r2SCAN with HSE06 band edges run on AgSnO(AsO₄) (No. 15), substitutional antimony impurity at the tin site, Δμ from equilibrium with the host's decomposition products (remark: further charges may be stable) finished: defect formation energy of the +1 charge state for E_F at the valence band edge = -1.42 eV
r2SCAN with HSE06 band edges run on beta-magnesium molybdate, native molybdenum interstitial, Δμ at the growth limit of lowest defect ΔH_f finished: defect formation energy of the 0 charge state for E_F at the valence band edge = 5.09 eV, defect formation energy of the -1 charge state for E_F at the valence band edge = 10.02 eV, defect formation energy of the -2 charge state for E_F at the valence band edge = 15.37 eV
r2SCAN with HSE06 band edges run on sulvanite-type copper vanadium selenide, missing copper atom, Δμ at the growth limit of lowest defect ΔH_f finished: defect formation energy of the 0 charge state for E_F at the valence band edge = 0.82 eV, defect formation energy of the -1 charge state for E_F at the valence band edge = 0.99 eV
r2SCAN with HSE06 band edges run on Mg₂Ge₃O₈ (No. 12), native oxygen interstitial, Δμ at the growth limit of lowest defect ΔH_f finished: defect formation energy of the +1 charge state for E_F at the valence band edge = 2.28 eV, defect formation energy of the 0 charge state for E_F at the valence band edge = 3.25 eV, defect formation energy of the -1 charge state for E_F at the valence band edge = 7.27 eV, defect formation energy of the -2 charge state for E_F at the valence band edge = 11.96 eV